Calculated properties

DFT-r2SCAN gives PdNiGe (P4/nmm) (-0.5% uniaxial strain along [001]) a phonon contribution to the basal-plane electrical resistivity at 300 K of 11.16 μΩ-cm, an e-ph resistivity at 300 K (I ∥ c) of 12.10 μΩ-cm, a λe-ph of 0.120 and a 300 K electron mean free path of 25.17 nm.